DFT results

formula & symmetry & system & functional & remark & result \\
\hline
SiSeS & Ima2 & holes & HSE06+SOC & - & Seebeck coefficient at 600 K and a carrier concentration of 1e+18 cm⁻³ 712 uV/K; Seebeck coefficient at 600 K and a carrier concentration of 1e+19 cm⁻³ 514 uV/K; Seebeck coefficient at 600 K and a carrier concentration of 1e+20 cm⁻³ 316 uV/K; Seebeck coefficient at 600 K and a carrier concentration of 1e+21 cm⁻³ 124 uV/K \\
RbHBrI & Pm, monoclinic & - & HSE06+BSE & - & Eb (lowest direct exciton) 1.048 eV; optical gap (lowest bright exciton) 3.723 eV; index of refraction n at a wavelength of 589 nm accounting for electron-hole attraction 1.929 \\
cubic perovskite CsCaF3 & Pm-3m, cubic & fluorine vacancy defect (v_F) & r2SCAN with HSE06 band edges & - & luminescence band width at 300 K for capture of a hole by the defect with charge 0 0.67 eV \\
Mg5Ti2Nb2C3O6 & P63/mmc & - & r2SCAN & - & compression modulus 203 GPa \\
Mn2SnSiO6 & Pna21 & - & r2SCAN+U+rVV10 & - & heat of formation -2.28 eV per atom \\
VF3 & P21/c & - & r2SCAN+U & - & NN V–F separation 1.91 Å \\
CrFe2Pt & P4/mmm & - & r2SCAN & - & Vzz(Cr) 0.98 ×10²¹ V/m²; Cr quadrupolar asymmetry parameter ηQ 0.00; absolute value of eQV_zz/h at the chromium nucleus 3.55 MHz; highest-frequency Cr NQR line 1.77 MHz; Vzz(Fe) 4.08 ×10²¹ V/m²; Fe quadrupolar asymmetry parameter ηQ 0.60 \\
HfZrON2 & I4mm, tetragonal & - & r2SCAN & signs depend on the cell's orientation & piezo coefficient d15 0.4 pC/N; piezo coefficient d31 0.0 pC/N; piezo coefficient d33 0.2 pC/N \\